Simulation summary

Mo₂RhCo (No. 139) was studied in r2SCAN+rVV10, where its volume equals 13.5 Å³ per atom.

silicon telluride (No. 146) (temperature: 300) was studied in Boltzmann equation in r2SCAN, where its ratio of the best direction's lattice thermal conductivity to the worst's at 300 K by the Boltzmann equation in r2SCAN equals 1.20, its mean width of the phonons, as a share of their frequency, at 300 K by the Boltzmann equation in r2SCAN equals 1.89 % and its share of the lattice thermal conductivity that is tunnelling between modes at 300 K by the Boltzmann equation in r2SCAN equals 13.84 %.